Simulation summary

When WZnSe4 (Pnc2) is calculated with DFT (r2SCAN) (remark: doubtful: it includes the strain energy of another functional's geometry), the energy relative to the ordered P2/c structure is 29.96 meV/atom.